Ba3SrHf2SeS7 (space group P1) / PBEsol / unit-cell volume 413.7 Å³ / number of atoms in the cell 14
Ga4Al3N2As5 (space group R3m, no. 160) / PBEsol / unit-cell volume (hexagonal axes, 42 atoms) 803.3 Å³
TaNbCo3Ga (space group P-6m2) / PET-OMat-S (machine-learned potential) / unit-cell volume 159.4 Å³ / number of formula units Z 2
PtTaS2Te2 (space group P3m1, no. 156) / rev-vdW-DF2 / unit-cell volume (Z = 1) 137.0 Å³